DFT results

PET-OMAD-S (machine-learned potential) gives Pt3Al3Ti2 (space group Pmmn, orthorhombic) a volume of the conventional unit cell (16 atoms) of 240.9 Å³.